Calculated properties

## orthorhombic AgLi2AsSe2S2 (Fmm2, no. 42)
DFT (PBEsol) results
unit cell volume (32 atoms): 697.8 Å³

## tetragonal WCrSr2O6 (I4/m, no. 87)
HSE06 hybrid DFT results
volume of the unit cell (20 atoms): 240.0 Å³

## orthorhombic RuTcLa (Imma, no. 74)
r2SCAN meta-GGA results
unit cell volume (12 atoms): 232.3 Å³
volume per atom: 19.36 Å³

## CsCl-type SrTe (Pm-3m)
r2SCAN+rVV10 results
unit cell volume (Z = 1): 66.56 Å³

## orthorhombic Ni2TmGe (Pnma, no. 62)
r2SCAN meta-GGA results
unit cell volume (Z = 4): 243.2 Å³

## monoclinic Sn2P2S6 (Pc, no. 7)
optB86b-vdW results
unit cell volume: 456.0 Å³
number of atoms in the cell: 20

## C15 Bi2Cs
optB88-vdW results
unit-cell volume (Z = 8): 929.5 Å³

## rhombohedral NbAlC2 (R-3m, no. 166)
PET-OMat-S (machine-learned potential) results
unit cell volume (hexagonal axes): 128.1 Å³
number of atoms in the cell: 12

## tetragonal Ga2Ag2Y (I4/mmm, no. 139)
r2SCAN meta-GGA results
unit-cell volume (10 atoms): 195.5 Å³

## CaBi2RhO6 (P21/c)
r2SCAN meta-GGA results
cell volume V (Z = 2): 274.0 Å³
volume per atom: 13.70 Å³

## ε-FeSi-type NiSi
r2SCAN meta-GGA results
cell volume V: 89.04 Å³
number of formula units Z: 4
volume per atom: 11.13 Å³

## rhombohedral Zn4CdSe4Te (R3m, no. 160)
r2SCAN meta-GGA results
cell volume (hexagonal axes): 749.1 Å³
number of atoms in the cell: 30
volume per atom: 24.97 Å³